{"compound": "YScSb", "space_group": "P4/nmm", "method": "r²SCAN", "unit cell volume (Z = 2) [Å³]": 154.2}
{"compound": "LiCuPu2O2Se2", "space_group": "P-4m2", "method": "r²SCAN", "unit cell volume [Å³]": 138.8, "number of atoms in the cell": 8}
{"compound": "ZrSnSSe3", "space_group": "Cm", "method": "rVV10", "unit cell volume [Å³]": 313.3, "number of formula units Z": 2, "volume per atom [Å³]": 26.11}
{"compound": "Ti3Si2N6", "space_group": "R-3m", "method": "r²SCAN", "unit cell volume (hexagonal axes, 33 atoms) [Å³]": 332.0}
{"compound": "K2ZrO2(O2)", "space_group": "C2/c", "method": "r²SCAN", "unit cell volume (28 atoms) [Å³]": 467.0}
{"compound": "K2LiAgTeSe", "space_group": "P4/nmm", "method": "r²SCAN", "unit cell volume (Z = 2) [Å³]": 330.6}
{"compound": "Cu3NbTe2S2", "space_group": "Cmm2", "method": "r²SCAN", "unit cell volume (Z = 2) [Å³]": 375.8}
{"compound": "Sn6PAs3", "space_group": "R-3m", "method": "PBEsol", "unit cell volume (hexagonal axes) [Å³]": 881.8, "number of formula units Z": 3}
{"compound": "Sr3SeTe2", "space_group": "Immm", "method": "PBEsol", "unit cell volume (Z = 2) [Å³]": 407.6, "volume per atom [Å³]": 33.96}
{"compound": "Sc2B", "space_group": "Fd-3m", "method": "PET-MAD-S 1.6 (machine-learned potential)", "unit cell volume (48 atoms) [Å³]": 971.7, "volume per atom [Å³]": 20.24}
{"compound": "B1 lithium chloride", "method": "SevenNet-0 (machine-learned potential)", "unit cell volume (Z = 4) [Å³]": 135.6}
{"compound": "NbMoAl6", "space_group": "P4/mmm", "method": "rVV10", "unit cell volume (8 atoms) [Å³]": 125.1}
{"compound": "Mo3MnCo2B4", "space_group": "Pmm2", "method": "r²SCAN", "unit cell volume (10 atoms) [Å³]": 99.00}
{"compound": "PdTiNi2Ge2", "space_group": "P-6m2", "method": "MS-B86bl", "unit cell volume (6 atoms) [Å³]": 82.30}
{"compound": "LiAlSi2S6", "space_group": "C222", "method": "r²SCANh", "unit cell volume [Å³]": 416.8, "number of formula units Z": 2}
{"compound": "SrBiO2Cl", "space_group": "Cmcm", "method": "r²SCAN+rVV10", "unit cell volume (20 atoms) [Å³]": 392.0}
{"compound": "SrIn2SbP", "space_group": "P6_3mc", "method": "MACE-MPA-0 (machine-learned potential)", "unit cell volume [Å³]": 309.7, "number of atoms in the cell": 10, "volume per atom [Å³]": 30.97}
{"compound": "Heusler TiMnCo2", "space_group": "Fm-3m", "method": "r²SCAN", "unit cell volume (16 atoms) [Å³]": 200.0}
{"compound": "CdAl2O4 (cadmium aluminate)", "space_group": "P-42m", "method": "WC", "unit cell volume (Z = 1) [Å³]": 92.07, "volume per atom [Å³]": 13.15}
{"compound": "1T-ZrS2", "space_group": "P-3m1", "method": "r²SCAN", "unit cell volume [Å³]": 71.97, "number of atoms in the cell": 3}
{"compound": "FeOCl", "space_group": "Pmmn", "method": "RPBE", "remark": "it relaxed far from the starting structure", "unit cell volume (Z = 2) [Å³]": 122.0}
{"compound": "Al2Cu", "space_group": "P4/mmm", "method": "revPBE", "unit cell volume [Å³]": 50.34, "number of formula units Z": 1}
{"compound": "Ca2ScAg4Ge3", "space_group": "P-4m2", "method": "PBEsol", "unit cell volume [Å³]": 205.4, "number of atoms in the cell": 10, "volume per atom [Å³]": 20.54}
{"compound": "RbCoRuF6", "space_group": "P-1", "method": "r²SCAN+U", "unit cell volume (Z = 2) [Å³]": 281.3}